First-principles data

crystal & space group & method & result \\
\hline
MgNb2Ni9 & P4/mmm & r²SCAN & plasma frequency 2.16 eV; rms Fermi velocity 3.33 ×10⁵ m/s; resistivity times mean free path 44.7 ×10⁻¹⁶ Ω m²; lowest plasma frequency 1.71 eV; highest plasma frequency 2.36 eV; resistivity times mean free path along best axis 38.2 ×10⁻¹⁶ Ω m² \\
BaSrPt2Ga4 & Amm2 & r²SCAN & plasma frequency 3.84 eV; rms Fermi velocity 5.25 ×10⁵ m/s; resistivity times mean free path 18.7 ×10⁻¹⁶ Ω m²; lowest plasma frequency 3.36 eV; highest plasma frequency 4.33 eV; resistivity times mean free path along best axis 14.7 ×10⁻¹⁶ Ω m² \\
Pa2CoC2 & I4/mmm & r²SCAN & plasma frequency 2.74 eV; rms Fermi velocity 2.93 ×10⁵ m/s; resistivity times mean free path 20.8 ×10⁻¹⁶ Ω m²; lowest plasma frequency 1.37 eV; highest plasma frequency 3.21 eV; resistivity times mean free path along best axis 15.8 ×10⁻¹⁶ Ω m² \\
NbSrBa$_2$O$_6$ & P2$_1$/c & r²SCAN & plasma frequency 0.55 eV; rms Fermi velocity 0.77 ×10⁵ m/s; resistivity times mean free path 134 ×10⁻¹⁶ Ω m²; lowest plasma frequency 0.49 eV; highest plasma frequency 0.62 eV; resistivity times mean free path along best axis 108 ×10⁻¹⁶ Ω m² \\
InRh$_2$Si & Cmcm & r²SCAN & plasma frequency 4.50 eV; rms Fermi velocity 6.29 ×10⁵ m/s; resistivity times mean free path 16.2 ×10⁻¹⁶ Ω m²; lowest plasma frequency 3.23 eV; highest plasma frequency 5.39 eV; resistivity times mean free path along best axis 11.5 ×10⁻¹⁶ Ω m² \\
AgFeHf$_2$ & P4/mmm & r²SCAN & plasma frequency 4.14 eV; rms Fermi velocity 4.03 ×10⁵ m/s; resistivity times mean free path 12.4 ×10⁻¹⁶ Ω m²; lowest plasma frequency 2.93 eV; highest plasma frequency 4.62 eV; resistivity times mean free path along best axis 10.4 ×10⁻¹⁶ Ω m² \\
Ti$_8$MgS$_{16}$ & P$\bar{3}$m1 & r²SCAN+rVV10 & plasma frequency 2.14 eV; rms Fermi velocity 2.74 ×10⁵ m/s; resistivity times mean free path 30.8 ×10⁻¹⁶ Ω m²; lowest plasma frequency 0.63 eV; highest plasma frequency 2.58 eV; resistivity times mean free path along best axis 21.2 ×10⁻¹⁶ Ω m² \\
Co$_2$CrW & P4/mmm & r²SCAN & plasma frequency 4.97 eV; rms Fermi velocity 4.69 ×10⁵ m/s; resistivity times mean free path 10.0 ×10⁻¹⁶ Ω m²; lowest plasma frequency 4.72 eV; highest plasma frequency 5.43 eV; resistivity times mean free path along best axis 8.72 ×10⁻¹⁶ Ω m² \\
Pt$_5$Co & Cmmm & r²SCAN & plasma frequency 5.61 eV; rms Fermi velocity 4.22 ×10⁵ m/s; resistivity times mean free path 7.81 ×10⁻¹⁶ Ω m²; lowest plasma frequency 4.95 eV; highest plasma frequency 6.06 eV; resistivity times mean free path along best axis 6.87 ×10⁻¹⁶ Ω m² \\
Zr$_3$GeTe$_3$ & I4$_1$32 & r²SCAN+rVV10 & plasma frequency 1.86 eV; rms Fermi velocity 2.86 ×10⁵ m/s; resistivity times mean free path 43.6 ×10⁻¹⁶ Ω m² \\
Cu$_3$MgLa$_2$ & P$\bar{3}$m1 & r²SCAN & plasma frequency 2.97 eV; rms Fermi velocity 3.34 ×10⁵ m/s; resistivity times mean free path 19.5 ×10⁻¹⁶ Ω m²; lowest plasma frequency 2.67 eV; highest plasma frequency 3.51 eV; resistivity times mean free path along best axis 14.9 ×10⁻¹⁶ Ω m² \\
NiRh6Pt & P4/mmm & r²SCAN & plasma frequency 6.68 eV; rms Fermi velocity 4.42 ×10⁵ m/s; resistivity times mean free path 5.42 ×10⁻¹⁶ Ω m²; lowest plasma frequency 6.15 eV; highest plasma frequency 6.93 eV; resistivity times mean free path along best axis 5.08 ×10⁻¹⁶ Ω m² \\
La$_4$SiTe$_3$ & P2/c & r²SCAN+rVV10 & plasma frequency 3.00 eV; rms Fermi velocity 5.10 ×10⁵ m/s; resistivity times mean free path 29.5 ×10⁻¹⁶ Ω m²; lowest plasma frequency 2.59 eV; highest plasma frequency 3.43 eV; resistivity times mean free path along best axis 23.8 ×10⁻¹⁶ Ω m² \\
Y$_4$CaS$_6$ & Cmcm & r²SCAN & plasma frequency 2.86 eV; rms Fermi velocity 4.95 ×10⁵ m/s; resistivity times mean free path 32.0 ×10⁻¹⁶ Ω m²; lowest plasma frequency 0.63 eV; highest plasma frequency 3.64 eV; resistivity times mean free path along best axis 20.8 ×10⁻¹⁶ Ω m² \\
Sc$_4$GeAs$_3$ & Pm$\bar{3}$m & r²SCAN & plasma frequency 3.57 eV; rms Fermi velocity 6.35 ×10⁵ m/s; resistivity times mean free path 25.1 ×10⁻¹⁶ Ω m² \\
Nb$_4$KO$_6$ & P4/mmm & r²SCAN & plasma frequency 3.49 eV; rms Fermi velocity 4.84 ×10⁵ m/s; resistivity times mean free path 20.0 ×10⁻¹⁶ Ω m²; lowest plasma frequency 3.48 eV; highest plasma frequency 3.52 eV; resistivity times mean free path along best axis 19.6 ×10⁻¹⁶ Ω m² \\
CuNi$_3$Mn & C2 & r²SCAN & plasma frequency 4.86 eV; rms Fermi velocity 3.45 ×10⁵ m/s; resistivity times mean free path 11.5 ×10⁻¹⁶ Ω m²; lowest plasma frequency 4.50 eV; highest plasma frequency 5.04 eV; resistivity times mean free path along best axis 10.4 ×10⁻¹⁶ Ω m² \\
Mg$_4$Y$_5$La & P4/mmm & r²SCAN & plasma frequency 2.93 eV; rms Fermi velocity 3.00 ×10⁵ m/s; resistivity times mean free path 18.8 ×10⁻¹⁶ Ω m²; lowest plasma frequency 2.29 eV; highest plasma frequency 3.20 eV; resistivity times mean free path along best axis 16.1 ×10⁻¹⁶ Ω m² \\
Sn$_3$Pt$_4$NiBa$_2$ & P$\bar{4}$m2 & r²SCAN & plasma frequency 3.90 eV; rms Fermi velocity 5.05 ×10⁵ m/s; resistivity times mean free path 17.1 ×10⁻¹⁶ Ω m²; lowest plasma frequency 2.48 eV; highest plasma frequency 4.45 eV; resistivity times mean free path along best axis 13.2 ×10⁻¹⁶ Ω m² \\
Ga$_6$CuLa & P4/mmm & r²SCAN & plasma frequency 4.46 eV; rms Fermi velocity 8.27 ×10⁵ m/s; resistivity times mean free path 21.8 ×10⁻¹⁶ Ω m²; lowest plasma frequency 3.40 eV; highest plasma frequency 4.91 eV; resistivity times mean free path along best axis 18.5 ×10⁻¹⁶ Ω m² \\